Simulation summary

r²SCAN+rVV10 gives Cu2AuGaTe4 (I-42m) an energy above the ground-state hull of 46 meV atom⁻¹, a cohesive energy Ec of 3.29 eV atom⁻¹, an electronic density of states at the Fermi level N(EF) of 0.60 per eV per atom, a bare Sommerfeld coefficient of 11.20 mJ/(mol K²), a density of 6.99 g/cc and an energy of formation including the spin-orbit interaction of -0.150 eV atom⁻¹.

first-order quasi-harmonic phonons in HSE06 (with r²SCAN's k-mesh correction) predicts that C15 lanthanum dialuminide (LaAl2) has an orientationally averaged CLTE at room temperature calculated with HSE06 of 11.59 ×10⁻⁶ K⁻¹, a HSE06 average coefficient of linear thermal expansion between 300 and 1000 K of 12.3 ×10⁻⁶ K⁻¹, an average Grüneisen parameter at room temperature (HSE06) of 1.37, an isochoric temperature derivative of pressure at room temperature from the HSE06 hybrid functional of 2.39 MPa/K, a HSE06 bulk modulus (Reuss average) at room temperature of 67.2 GPa and a constant-pressure heat capacity Cp at room temperature (HSE06) of 72.0 J/(mol K). Measurements on LaAl2 (Fd-3m) find a bulk modulus of 69 GPa and a heat capacity of 73.71 J/(mol K) (298 K).

r²SCAN gives Y6MgRu2 (Immm) an energy above the ground-state hull of 30 meV atom⁻¹, a cohesive energy Ec of 4.58 eV atom⁻¹, an electronic density of states at the Fermi level N(EF) of 0.87 per eV per atom, a bare Sommerfeld coefficient of 18.45 mJ/(mol K²) and a density of 5.28 g/cc.

PBEsol+DMFT gives ZrVS2Se2 (P-6m2) an electronic specific-heat coefficient γ of 22.020 mJ/(mol K²).